Calculated properties

formula & space group & case & functional & remark & result \\
\hline
Ba2ZrTiN4 & P4mm & +2.4% biaxial strain in the (001) plane, other dimensions held & r2SCAN & - & wavenumber of the lowest-lying optical phonon at the Brillouin zone centre (negative if imaginary) 72.38 cm^-1 \\
Ti$_6$PdPt & Pm-3 & ε$_{biax}$ = +2.25% in the (110) plane, all other strains zero & HSE06 & - & wavenumber of the lowest-lying optical phonon at the Brillouin zone centre (negative if imaginary) 116.0 cm^-1 \\
NiAuSn & I4/mmm & +1.5% strain along [100], no Poisson relaxation & r2SCAN & - & wavenumber of the lowest-lying optical phonon at the Brillouin zone centre (negative if imaginary) 48.25 cm^-1 \\
BaMgSi$_3$ & I-4m2 & - & PET-OMAD-S (machine-learned potential) & doubtful: it relaxed to a cell whose proportions differ from the given one's by over 8% & wavenumber of the lowest-lying optical phonon at the Brillouin zone centre (negative if imaginary) 105.7 cm^-1 \\
BaCaBi2O4I2 & Amm2 & - & r2SCAN & - & wavenumber of the lowest-lying optical phonon at the Brillouin zone centre (negative if imaginary) 45.38 cm^-1; ⟨ε$_∞$⟩ 4.551; directionally averaged long-wavelength refractive index 2.133 \\
Cd$_3$Zn$_2$SeTe$_4$ & R3m & - & r2SCAN & - & wavenumber of the lowest-lying optical phonon at the Brillouin zone centre (negative if imaginary) 23.20 cm^-1; directionally averaged lattice thermal conductivity κ$_L$ at 300 K 4.930 W/m-K; κ$_L$ perpendicular to c at 300 K 5.153 W/m-K; directionally averaged lattice thermal conductivity at 300 K without isotope scattering 5.033 W/m-K \\
Cs2Cd2F4BrCl & I4mm & - & PBEsol & - & wavenumber of the lowest-lying optical phonon at the Brillouin zone centre (negative if imaginary) 48.02 cm^-1; ⟨ε$_∞$⟩ 2.697; directionally averaged long-wavelength refractive index 1.642; n$_e$ − n$_o$ 0.054 \\
Pt$_2$AgGa$_2$ & P-3m1 & - & HSE06 & - & wavenumber of the lowest-lying optical phonon at the Brillouin zone centre (negative if imaginary) 70.21 cm^-1 \\
CaLaPdZn$_2$ & Imm2 & +2.4% isotropic strain within the (100) plane & HSE06 & - & wavenumber of the lowest-lying optical phonon at the Brillouin zone centre (negative if imaginary) 68.83 cm^-1 \\
NbRuIr$_2$ & P4/mmm & - & PBEsol & - & wavenumber of the lowest-lying optical phonon at the Brillouin zone centre (negative if imaginary) 125.9 cm^-1 \\
GeSbTe$_3$ & R3m & - & r2SCAN+rVV10 & - & wavenumber of the lowest-lying optical phonon at the Brillouin zone centre (negative if imaginary) 40.51 cm^-1 \\
CoAlGe & P4/nmm & +2% isotropic strain within the (110) plane & PBEsol & - & wavenumber of the lowest-lying optical phonon at the Brillouin zone centre (negative if imaginary) 134.4 cm^-1 \\
Ta2NbWRu2 & No. 65 & +3% [001] uniaxial strain, lateral dimensions fixed & PET-OMAD-S (machine-learned potential) & - & wavenumber of the lowest-lying optical phonon at the Brillouin zone centre (negative if imaginary) 97.62 cm^-1 \\
ordered Ta$_{0.25}$Nb$_{0.75}$N & Cmm2 & - & PBEsol & - & wavenumber of the lowest-lying optical phonon at the Brillouin zone centre (negative if imaginary) 208.4 cm^-1 \\
Bi$_4$Te$_3$O$_4$ & Amm2 & in the unit cell of Bi$_4$Se$_3$O$_4$ & r2SCAN & - & wavenumber of the lowest-lying optical phonon at the Brillouin zone centre (negative if imaginary) 15.12 cm^-1 \\
LiSc$_2$NbO$_6$ & R3 & +4.5% isotropic strain within the (0001) plane & PBEsol & - & wavenumber of the lowest-lying optical phonon at the Brillouin zone centre (negative if imaginary) 142.4 cm^-1 \\